Na2HgSnCl6 [No. 146]
functional: r²SCAN+rVV10
in-plane (ab) electron effective mass: 0.96 mₑ
electron mass parallel to the c-axis: 0.89 mₑ

BaCuSn [No. 194]
functional: vdW-DF-C09
density of states within about 0.2 eV of the Fermi energy: 0.971 states/eV per atom

Ba2P2S6 [P21/c], (010) surface, ending in half a plane of S over half a plane of S and P
functional: r²SCAN+rVV10
theoretical surface bandgap E_g: 3.31 eV

Mo4Ru3Al [No. 123]
functional: DFT (PBEsol)
remark: without LO-TO splitting
highest-frequency Γ mode without LO–TO splitting: 344 cm-1

amorphous Ge0.32As0.13Te0.55
functional: r²SCAN with HSE06's shift
remark: a learned potential made the glass
n(1550 nm): 4.423

aluminum (Al) [No. 223]
functional: rMS-RPBEl
remark: doubtful
density of states within about 0.2 eV of the Fermi energy: 0.364 states/eV per atom

Ba2NF(0001)/CaMg2Sb2(0001) heterointerface
functional: r²SCAN+rVV10 with HSE06 band edges
valence band offset of Ba2NF with respect to CaMg2Sb2: -0.30 eV
conduction band offset of Ba2NF with respect to CaMg2Sb2: 0.36 eV

Ni2Al3Ge [Pn-3m]
functional: DFT (r2SCAN)
density ρ: 5.08 g/cc
signed distance to the hull of all other phases (positive above): 97 meV per atom
cohesive energy per atom: 4.43 eV atom⁻¹
Fermi-level density of states: 0.39 per eV per atom

BaLaAlO4 [No. 19], at T = 600 K
functional: DFT (r2SCAN)
phononic part of the thermal conductivity: 1.4 W/(m·K)
κ_lat without phonon-isotope scattering: 1.4 W/(m·K)
κ_lat (grain size 100 nm): 1.3 W/(m·K)
lattice component of thermal diffusivity: 0.54 mm²/s
isochoric heat capacity Cv: 2.59 MJ/(m³ K)
heat-capacity-weighted anharmonic phonon linewidth as a percentage of frequency: 5.8

AlSi3 [No. 74]
functional: DFT (r2SCAN)
volume: 19.2 A^3/atom

TlMnBr4 [No. 2]
functional: hybrid DFT (HSE06)
theoretical minimum vertical gap between the valence and conduction bands: 1.06 eV
bandgap calculated with spin–orbit coupling (SOC): 0.86 eV

Ni(001) on YF3(111)
functional: r²SCAN+rVV10
remark: this method failed a lab check: a work of adhesion's change between two substrates
ideal work of separation: 0.84 J/m2
work of adhesion W_ad (at most 2γ_metal): 0.84 J/m2
wetting angle: 135 °